Calculated properties

We ran DFT-PBEsol on Pd4Ge (space group P4/nbm) and found that its formation energy is -0.30 eV per atom.

When Pt3Zr2Si4 (space group Cmce) is calculated with DFT (r2SCAN), the formation energy is -0.90 eV per atom.

We ran DFT (r2SCAN) on SnPtSr (space group Pnma) and found that its formation energy is -0.94 eV per atom.

When Sc2Mn2Si2C (space group C2/m) is calculated with DFT (r2SCAN), the formation energy is -0.61 eV per atom.

We ran DFT (r2SCAN) on Sc3LiNa2Se6 (space group C2/m) and found that its formation energy is -1.83 eV per atom.

When La3Pt2N3P2 (space group I4/mmm) is calculated with DFT-PBEsol, the formation energy is -1.17 eV per atom.

We ran r2SCAN+rVV10 on C4H6ClLiO6 (space group P-1) and found that its formation energy is -0.53 eV per atom.

When C10H18N2O3 (space group P21) is calculated with r2SCAN+rVV10, the formation energy is -0.27 eV per atom.